Formula	Space group	Case	Method	Remark	Result	lab value
yttrium gallium germanide (Y4GaGe3)	Pmm2	-	r2SCAN	-	resistivity at 300 K 33.0 μΩ cm	-
LiGaS2	P-4m2	-	r2SCAN	-	mean electron mass 0.26 electron masses	-
chalcopyrite MgGeP2	-	P-on-Ge antisite defect	HSE06	-	transition level above valence band (+1/0) 1.86 eV; transition level below conduction band (+1/0) 0.25 eV; transition level above valence band (0/-1) 1.92 eV; transition level below conduction band (0/-1) 0.19 eV	-
titanium selenide (TiSe2)	P6_3mc	-2% biaxial strain in the (0001) plane	r²SCAN+D3(BJ)	-	lattice constant a 3.465 Å; lattice constant c 12.43 Å; density 5.288 g/cm³; mean distance to the nearest neighbour 2.531 Å; shortest distance from Se to its first shell of neighbours 2.530 Å; longest distance from Se to its first shell of neighbours 2.535 Å	unstrained TiSe2 (hexagonal, P-3m1): density = 5.26 g/cm³
Ba4CaTe5	R-3m	-	r²SCANh	-	theoretical smallest direct gap 2.904 eV	-
ZnSnSbAs	Cc	Al on Zn's site	HSE06	-	transition level above valence band (+1/0) 0.51 eV; transition level below conduction band (+1/0) 0.00 eV	-
wurtzite GaN	-	substitutional F on the N site adjacent to substitutional Mn on the Ga site	HSE06	-	binding energy (positive if they attract) (Fermi level at the valence band's top) -0.75 eV; binding energy (positive if they attract) (Fermi level at mid-gap) 1.45 eV; binding energy (positive if they attract) (Fermi level at the conduction band's bottom) 0.69 eV; binding energy (positive if they attract) (between neutral defects) 2.02 eV	-
C14H7NaO8	P-1	-	r²SCAN+rVV10	-	elastic constant (C45) -12.8 GPa; elastic constant (C46) -7.0 GPa; elastic constant (C56) 7.5 GPa	-
magnesium lead tin selenide (MgPb2SnSe4)	C2/m	-	r2SCAN	-	volume 26.8 Å³ per atom	-
CaSnO3	Pnma	interstitial H, in the growth that favours it most	r²SCAN with HSE06 band edges	-	formation energy with Fermi level in mid gap 0.11 eV	-
zinc beryllium sulfide (ZnBeS2)	Pna2_1	-	r2SCAN	-	elastic constant (C44) 42.4 GPa; elastic constant (C55) 41.1 GPa; elastic constant (C66) 49.7 GPa	-
C32H24N2O2	P-1	-	r²SCAN+rVV10	-	hole mass (along [011]) 1.3 m_e; hole mass (at 2° from the normal to the bc plane) 3.0 m_e	-
Ti-Ru compound Ti3Ru2	P4/mmm	-	r2SCAN	-	interband ε2 (3 eV) 26; interband ε2 (5 eV) 13	-
C8H8CaO8	P-1	-	r²SCAN+rVV10	-	energy above hull 122 meV/atom; cohesive energy 5.19 eV/atom; density 1.95 g/cm³	-
ordered Mg0.25Cd0.75Te	I-42m	Te-on-Cd antisite defect, site 4d at 0 0.5 0.25	r²SCAN+rVV10 with HSE06 band edges	-	transition level above valence band (+2/+1) 0.21 eV; transition level below conduction band (+2/+1) 1.80 eV; transition level above valence band (+1/0) 0.58 eV; transition level below conduction band (+1/0) 1.43 eV; transition level above valence band (0/-1) 1.47 eV; transition level below conduction band (0/-1) 0.55 eV	-
C12H10Cu3I3N6	P-1	-	r²SCAN+rVV10	-	hole mass (along b) 2.1 m_e; hole mass (at 12° from the normal to the ab plane) 32 m_e	-
TiCr5	C2/m	-	r²SCAN+rVV10	-	volume 11.9 Å³ per atom	-
indium sulfide (In4S)	I4/m	wavelength: 193, thickness: 10	r²SCAN+rVV10	-	yellowness b* -1; chroma C* 1; share of sunlight that a flat surface absorbs 29 %; transmittance of daylight through a film 10 nm thick 14 %; width of the hyperbolic range of photon energy 0.00 eV; contrast of the reflectance between polarisations at 193 nm 7 points	-
barium copper oxide (BaCu3O4)	Cmmm	-	r2SCAN	-	rms displacement at 298 K (O, a) 0.076 Å; rms displacement at 298 K (O, b) 0.075 Å; rms displacement at 298 K (O, c) 0.152 Å	-
LaZn3As3	R-3	-	r2SCAN	-	theoretical least direct gap slope with log volume -3.12 eV; hydrostatic bulk modulus 63.1 GPa	-
Sc-W-Fe compound Sc2WFe3	P6_3/mmc	-	r2SCAN	-	mean Bader charge (Sc) 1.47 e; mean Bader charge (W) -0.85 e; mean Bader charge (Fe) -0.70 e	-
rock-salt CaS	Fm-3m	at 600 K	r2SCAN	-	cubic forces at classical thermal displacements percent of harmonic 23; four phonon percent of heat carrying phonons scattering 27; tunnelling percent of conductivity 1	-
Be2C3	Pnnm	-	MACE-MPA-0 (machine-learned potential)	doubtful: it relaxed to a cell whose proportions differ from the given one's by over 8%	volume 8.2 Å³ per atom	-
ErFe3N4	Cm	-	r2SCAN	4f moments left out	largest atomic moment 3.24 μB; magnetisation 0.00 T; size of the spin polarisation at Fermi level 0.00 %; lead of parallel spins over the best other order -552 meV per magnetic atom	-